Simulation summary

crystal  symmetry  method  result
AlB4N3Sb2  Cm  PBEsol  unit-cell volume 266.7 Å³; number of formula units Z 2
Ba6ZrO8  Fm-3m  r2SCAN  unit-cell volume 1251 Å³; number of formula units Z 4
V3GaC  Cmcm  r2SCAN+rVV10  unit-cell volume 238.0 Å³; number of atoms in the cell 20
Sr2Bi2O5  P21/m  HSE06  unit-cell volume 345.4 Å³; number of atoms in the cell 18
La2PSe  R-3m  r2SCAN+rVV10  unit-cell volume (hexagonal axes, Z = 3) 334.4 Å³
Lu15RuW8O48  P2  r2SCAN  unit-cell volume (Z = 1) 857.5 Å³
In2Cu  P-3m1  LDA  unit-cell volume (Z = 2) 118.0 Å³; volume per atom 19.66 Å³
Ni7Ge4  Cmcm  r2SCAN  unit-cell volume 524.9 Å³; number of atoms in the cell 44
Fe2Ni12AlGa  I4/mmm  PBEsol  unit-cell volume 344.8 Å³; number of formula units Z 2
Rb2PtCr2Se4  Fmmm  r2SCAN+rVV10  unit-cell volume (36 atoms) 959.8 Å³
Cd4Pt4Si3Ge  Pm  r2SCAN  unit-cell volume 206.2 Å³; number of formula units Z 1
CdAu2I4  I41/a  PBE  unit-cell volume (28 atoms) 2755 Å³